Simulation summary

rhombohedral In2AuTe (R-3m, rhombohedral); r²SCAN+rVV10; enthalpy of formation -0.28 eV per atom
melilite-type BeCa2Si2O7; r2SCAN meta-GGA; enthalpy of formation -3.24 eV per atom
Cs2ZnS2 (Ibam); r2SCAN meta-GGA; enthalpy of formation -1.27 eV per atom
MgHfZn11 (C2/m); r2SCAN meta-GGA; enthalpy of formation -0.08 eV per atom
ZrCu2Zn3 (P6/mmm); r²SCAN+rVV10; enthalpy of formation -0.24 eV per atom
monoclinic ZrCeCa2As4 (P2/m, monoclinic); r2SCAN meta-GGA; enthalpy of formation -1.45 eV per atom
carbon dioxide phase III; SCAN+rVV10; enthalpy of formation -1.36 eV per atom
tetragonal Al2AgCuO4 (I-4, tetragonal); BLYP; enthalpy of formation -2.11 eV per atom
tetragonal Al2MnV3 (P4mm, tetragonal); r2SCAN meta-GGA; enthalpy of formation -0.29 eV per atom
tetragonal CuFr2BrCl3 (I4mm, tetragonal); r²SCAN+rVV10; enthalpy of formation -1.57 eV per atom
BaSrSbBr (R3m); HSE06 hybrid DFT; enthalpy of formation -1.69 eV per atom
triclinic V3TaB4 (P-1, triclinic); BEEF-vdW (remark: doubtful: it includes the strain energy of another functional's geometry); enthalpy of formation -0.80 eV per atom